Calculations on Cd$_{3}$H$_{12}$Ir$_{2}$ in P1 with r2SCAN yield a stiffness coefficient c$_{44}$ of 7.4 GPa, a stiffness coefficient c$_{55}$ of 11.7 GPa, a stiffness coefficient c$_{66}$ of 15.4 GPa, a stiffness coefficient c$_{14}$ of 9.1 GPa, a stiffness coefficient c$_{15}$ of 5.3 GPa and a stiffness coefficient c$_{16}$ of 0.0 GPa.
Calculations on AgGaTe$_{2}$ in P2$_{1}$/c with r²SCAN+rVV10 yield a stiffness coefficient c$_{46}$ of -2.4 GPa.
With r2SCAN, we obtain for SrRu2GeP in I4mm a stiffness coefficient c$_{11}$ of 218 GPa, a stiffness coefficient c$_{12}$ of 84.8 GPa, a stiffness coefficient c$_{13}$ of 49.4 GPa, a stiffness coefficient c$_{33}$ of 81.1 GPa, a stiffness coefficient c$_{44}$ of 61.4 GPa and a stiffness coefficient c$_{66}$ of 107 GPa.
With r2SCAN, we obtain for MnPd$_{6}$Te in P4/mmm a stiffness coefficient c$_{11}$ of 196 GPa, a stiffness coefficient c$_{12}$ of 133 GPa, a stiffness coefficient c$_{13}$ of 137 GPa, a stiffness coefficient c$_{33}$ of 181 GPa, a stiffness coefficient c$_{44}$ of 57.1 GPa and a stiffness coefficient c$_{66}$ of 59.4 GPa.
With r2SCAN, we obtain for beta-B$_{4}$CuO$_{7}$ a stiffness coefficient c$_{11}$ of 484 GPa, a stiffness coefficient c$_{12}$ of 128 GPa, a stiffness coefficient c$_{13}$ of 155 GPa, a stiffness coefficient c$_{22}$ of 295 GPa, a stiffness coefficient c$_{23}$ of 115 GPa and a stiffness coefficient c$_{33}$ of 504 GPa.
Calculations on BaBi$_{2}$CuPt in P2$_{1}$/m with r²SCAN+rVV10 yield a stiffness coefficient c$_{44}$ of 25.0 GPa, a stiffness coefficient c$_{55}$ of 29.5 GPa, a stiffness coefficient c$_{25}$ of -8.8 GPa and a stiffness coefficient c$_{35}$ of 0.9 GPa.
With r2SCAN, we obtain for Co$_{2}$PdPt$_{9}$ in P4/mmm a stiffness coefficient c$_{11}$ of 332 GPa, a stiffness coefficient c$_{12}$ of 206 GPa, a stiffness coefficient c$_{13}$ of 199 GPa, a stiffness coefficient c$_{33}$ of 337 GPa, a stiffness coefficient c$_{44}$ of 109 GPa and a stiffness coefficient c$_{66}$ of 116 GPa.
Calculations on CaCuP$_{2}$ in Cmcm with r2SCAN yield a stiffness coefficient c$_{11}$ of 120 GPa, a stiffness coefficient c$_{12}$ of 57.0 GPa, a stiffness coefficient c$_{13}$ of 66.9 GPa, a stiffness coefficient c$_{22}$ of 184 GPa, a stiffness coefficient c$_{23}$ of 46.7 GPa and a stiffness coefficient c$_{33}$ of 133 GPa.
Calculations on K$_{6}$Mo$_{4}$O$_{21}$U$_{2}$ in P-1 with r2SCAN yield a stiffness coefficient c$_{45}$ of 2.4 GPa, a stiffness coefficient c$_{46}$ of -1.2 GPa and a stiffness coefficient c$_{56}$ of 4.7 GPa.
With r2SCAN, we obtain for AuIr$_{2}$Zn$_{3}$ in Cmmm a stiffness coefficient c$_{11}$ of 319 GPa, a stiffness coefficient c$_{12}$ of 119 GPa, a stiffness coefficient c$_{13}$ of 171 GPa, a stiffness coefficient c$_{22}$ of 300 GPa, a stiffness coefficient c$_{23}$ of 167 GPa and a stiffness coefficient c$_{33}$ of 251 GPa.
Calculations on SrGeN2 in C2/c with r2SCAN yield a stiffness coefficient c$_{11}$ of 203 GPa, a stiffness coefficient c$_{12}$ of 94.4 GPa, a stiffness coefficient c$_{13}$ of 63.9 GPa, a stiffness coefficient c$_{22}$ of 202 GPa, a stiffness coefficient c$_{23}$ of 63.6 GPa and a stiffness coefficient c$_{33}$ of 267 GPa.
Calculations on CoCrMn$_{2}$ in Fm-3m with r2SCAN yield a stiffness coefficient c$_{11}$ of 170 GPa, a stiffness coefficient c$_{12}$ of 84.3 GPa and a stiffness coefficient c$_{44}$ of 121 GPa.